LDA predicts that KAgZn₃S₄ [Cm, #8] has a unit cell volume (18 atoms) of 365.6 Å³.
PBEsol gives RbTlIn₂Se₂ [P1̄, #2] a volume of the conventional unit cell of 362.8 Å³, a number of formula units Z of 2 and a volume per atom of 30.24 Å³.
r2SCAN gives MgGeO3 [Pmma] a unit cell volume (10 atoms) of 114.5 Å³ and a volume per atom of 11.45 Å³.
r2SCAN gives RaMg₂S₃ [Immm, #71] a unit cell volume (Z = 2) of 287.0 Å³.
r2SCAN predicts that La₂Co₂O₃Se₂ [I4/mmm, #139] has a unit cell volume (Z = 2) of 304.6 Å³.
rVV10 predicts that Re₂C [P6₃/mmc, #194] has a volume of the unit cell (6 atoms) of 71.82 Å³.
PBEsol gives Ba₂TcO₄ [I4/mmm, #139] a unit cell volume (14 atoms) of 206.7 Å³.
PET-OMat-S (machine-learned potential) predicts that FeNi3B2 [Fmm2] (remark: not the ground state) has a conventional cell volume (Z = 4) of 211.4 Å³ and a volume per atom of 8.810 Å³.